Simulation summary

Crystal, Space group, Functional, Result
Y2NbPt3Ge4, #115, r2SCAN, Ge 4s PDOS per atom integrated over occupied states 1.4; occupied Ge 4s band centre relative to EF -9.43 eV; Ge 4p PDOS per atom integrated over occupied states 2.9; occupied Ge 4p band centre relative to EF -3.92 eV
Ba2YMoO6, #12, r2SCAN+U, Ba 5p PDOS per atom integrated over occupied states 5.9; mean energy of the filled barium 5p states measured from the valence band edge -12.31 eV; Y 4d PDOS per atom integrated over occupied states 1.3; mean energy of the filled yttrium 4d states measured from the valence band edge -3.84 eV; Mo 4d PDOS per atom integrated over occupied states 3.4; mean energy of the filled molybdenum 4d states measured from the valence band edge -4.83 eV
TaPd4Au4, #139, r2SCAN, Ta 5d PDOS per atom integrated over occupied states 3.7; occupied Ta 5d band centre relative to EF -3.94 eV; Pd 4d PDOS per atom integrated over occupied states 9.3; occupied Pd 4d band centre relative to EF -3.33 eV; Au 5d PDOS per atom integrated over occupied states 9.7; occupied Au 5d band centre relative to EF -4.84 eV
Zr6MnBi2, #189, r2SCAN, Zr 4d PDOS per atom integrated over occupied states 3.1; occupied Zr 4d band centre relative to EF -1.59 eV; Mn 3d PDOS per atom integrated over occupied states 5.7; occupied Mn 3d band centre relative to EF -2.58 eV; Bi 6s PDOS per atom integrated over occupied states 1.6; occupied Bi 6s band centre relative to EF -11.75 eV
W3CoB4, #25, r2SCAN, W 5d PDOS per atom integrated over occupied states 4.9; occupied W 5d band centre relative to EF -4.14 eV; Co 3d PDOS per atom integrated over occupied states 7.8; occupied Co 3d band centre relative to EF -2.16 eV; B 2p PDOS per atom integrated over occupied states 2.6; occupied B 2p band centre relative to EF -5.83 eV
Zn3Mn9O16, P-4m2, r2SCAN+U, Zn 3d PDOS per atom integrated over occupied states 9.9; mean energy of the filled zinc 3d states measured from the valence band edge -5.40 eV; Mn 3d PDOS per atom integrated over occupied states 4.9; mean energy of the filled manganese 3d states measured from the valence band edge -3.65 eV; O 2p PDOS per atom integrated over occupied states 5.2; mean energy of the filled oxygen 2p states measured from the valence band edge -3.87 eV
V4Rh5Sb5, I-4, r2SCAN, V 3d PDOS per atom integrated over occupied states 3.8; mean energy of the filled vanadium 3d states measured from the valence band edge -1.59 eV; Rh 4d PDOS per atom integrated over occupied states 8.4; mean energy of the filled rhodium 4d states measured from the valence band edge -3.06 eV; Sb 5s PDOS per atom integrated over occupied states 1.6; mean energy of the filled antimony 5s states measured from the valence band edge -9.81 eV
La2Ir4AuSn3, P-4m2, r2SCAN, La 5d PDOS per atom integrated over occupied states 2.0; occupied La 5d band centre relative to EF -2.68 eV; La 4f PDOS per atom integrated over occupied states 0.2; occupied La 4f band centre relative to EF -1.75 eV; Ir 5d PDOS per atom integrated over occupied states 8.2; occupied Ir 5d band centre relative to EF -2.46 eV